Computed values

Co4Pt (I4/m), (110) surface, 12.0 Å film | PBEsol+DMFT | electronic heat capacity coefficient γ 102.90 mJ/(mol K²)
trigonal Ta3VW2C3 (No. 156) | PBEsol+DMFT | electronic heat capacity coefficient γ 9.531 mJ/(mol K²)
C15 TaV2 (No. 227) | PBEsol+DMFT | electronic heat capacity coefficient γ 17.526 mJ/(mol K²)
BaIrRhO6 (P312), at 8 GPa | PBEsol+DMFT | electronic heat capacity coefficient γ 8.829 mJ/(mol K²)
tetragonal NbMoO4 (No. 119), (100) slab, 6.0 Å thick layer | PBEsol+DMFT | electronic heat capacity coefficient γ 16.026 mJ/(mol K²)
orthorhombic Nb4Mn3Fe (No. 47), (010) plane strained biaxially by -1.6% | PBEsol+DMFT | electronic heat capacity coefficient γ 22.944 mJ/(mol K²)
cubic VPt3 (No. 221), uniaxially strained by +1.5% along [001] | PBEsol+DMFT | electronic heat capacity coefficient γ 44.20 mJ/(mol K²)
tetragonal Co2Ni3Cu2 (No. 107) | PBEsol+DMFT | electronic heat capacity coefficient γ 111.23 mJ/(mol K²)
Ru2IrSi3 (P4/mmm), (110) surface, 4.2 Å film | PBEsol+DMFT | electronic heat capacity coefficient γ 9.300 mJ/(mol K²)
orthorhombic TiTaAl4 (No. 63), (010) slab, 6.1 Å thick layer | PBEsol+DMFT | electronic heat capacity coefficient γ 8.964 mJ/(mol K²)
ScCoBC (Pmc21) | PBEsol+DMFT | electronic heat capacity coefficient γ 9.716 mJ/(mol K²)
cubic Cr3Al (No. 225) | PBEsol+DMFT | electronic heat capacity coefficient γ 30.940 mJ/(mol K²)
Ba2Fe2Rh2As3P (C2), at 4.5 GPa | PBEsol+DMFT | electronic heat capacity coefficient γ 16.19 mJ/(mol K²)
trigonal V2Fe (No. 164), at 7.5 GPa | PBEsol+DMFT | electronic heat capacity coefficient γ 4.482 mJ/(mol K²)
tetragonal Ir5Rh4 (No. 139) | PBEsol+DMFT | electronic heat capacity coefficient γ 22.968 mJ/(mol K²)
tetragonal MoGa (No. 141) | PBEsol+DMFT | electronic heat capacity coefficient γ 3.034 mJ/(mol K²)